Formula; Symmetry; Theory; Remark; Result
CoCd4; I4/m, No. 87; HSE06; -; "conventional cell volume (10 atoms) 189.3 Å³; volume per atom 18.93 Å³"
Sr4GeN4; C2/c, No. 15; r²SCAN+rVV10; -; volume of the unit cell (Z = 4) 646.6 Å³
BiIn2Se; I4_1/amd, No. 141; r²SCAN+rVV10; -; cell volume V (16 atoms) 438.6 Å³
Sr2CaRuO6; I4/m; r2SCAN; -; "volume of the unit cell 270.9 Å³; number of formula units Z 2"
Pd2NiSn; Fm-3m; PBEsol; -; unit cell volume (Z = 4) 236.6 Å³
Ga3Co2Fe; P4/mmm, No. 123; PET-OMat-S (machine-learned potential); -; "cell volume (Z = 1) 71.99 Å³; volume per atom 12.00 Å³"
Si2CGe; P3m1; r²SCAN+SOC; -; unit cell volume (Z = 3) 182.7 Å³
AgNb2B6; P6/mmm; LDA; -; volume of the unit cell (9 atoms) 83.02 Å³
Hf3B2; P4/mbm, No. 127; r²SCAN+SOC; -; "unit-cell volume 145.0 Å³; number of atoms in the cell 10"
MgGeO2; P4mm, No. 99; PBE+D3(BJ); -; volume of the conventional unit cell (4 atoms) 59.08 Å³
Ta5Pd; P4/mmm; EAM (force field); -; "unit cell volume 107.4 Å³; number of atoms in the cell 6"
Pt6CrHf; P4/mmm, No. 123; MACE-MPA-0 (machine-learned potential); -; "conventional cell volume 126.6 Å³; number of formula units Z 1"
Zr5AuN3; P4/mmm, No. 123; r2SCAN; -; "unit cell volume 135.6 Å³; number of formula units Z 1"
Mg2Ti; P6/mmm, No. 191; PBEsol; -; cell volume V (3 atoms) 59.06 Å³
FeB-type HfSi; Pnma, No. 62; B3LYP; -; "volume of the unit cell 139.6 Å³; number of formula units Z 4"
TiZrSe4; I-4m2, No. 119; LDA; -; "volume of the conventional unit cell (12 atoms) 277.5 Å³; volume per atom 23.13 Å³"
CuNiV; Imm2, No. 44; PBEsol; -; "unit-cell volume 68.24 Å³; number of atoms in the cell 6"
Al3CuCo3Ag; P4mm, No. 99; r2SCAN; -; unit cell volume (Z = 1) 104.6 Å³
Ge3SnSeTe3; R3m, No. 160; PBEsol; -; "unit cell volume (hexagonal axes) 629.9 Å³; number of formula units Z 3"
Ni2BaAs2; C2/m, No. 12; PET-OMat-S (machine-learned potential); -; "volume of the unit cell 203.6 Å³; number of formula units Z 2"
VSe; P6_3/mmc, No. 194; PBEsol; not the ground state; "conventional cell volume (4 atoms) 66.56 Å³; volume per atom 16.64 Å³"
AlCu2Ca; R-3m, No. 166; r2SCAN; -; cell volume V (hexagonal axes, Z = 3) 231.1 Å³
InAl4As3Bi2; Imm2, No. 44; PBEsol; -; "unit-cell volume 545.8 Å³; number of atoms in the cell 20; volume per atom 27.29 Å³"
PdVTe2S2; P2/m, No. 10; PBEsol; -; "volume of the conventional unit cell 125.2 Å³; number of formula units Z 1; volume per atom 20.87 Å³"
VRhInO6; Pm, No. 6; r2SCAN; -; "unit cell volume (Z = 8) 870.5 Å³; volume per atom 12.09 Å³"
Ag3RhSr4; R-3m, No. 166; PET-MAD-S 1.6 (machine-learned potential); -; cell volume V (hexagonal axes, Z = 3) 660.8 Å³
PdNiCo6; C2/m, No. 12; r2SCAN; -; "conventional cell volume 181.8 Å³; number of atoms in the cell 16; volume per atom 11.36 Å³"
Ta3Ni; Pm-3n; PBEsol; -; "unit cell volume 127.8 Å³; number of atoms in the cell 8; volume per atom 15.98 Å³"
In2AlP3; Imm2; PET-OMAD-S (machine-learned potential); -; "unit cell volume 283.1 Å³; number of atoms in the cell 12"
Pd3Ni3Ge2Si2; Cm; PBEsol; -; "cell volume 276.9 Å³; number of formula units Z 2"
SnCu3Pt4; I4/mmm, No. 139; r²SCAN+rVV10; -; unit cell volume (Z = 2) 227.8 Å³
As2Te3; Cm, No. 8; rev-vdW-DF2; -; volume of the unit cell (10 atoms) 296.4 Å³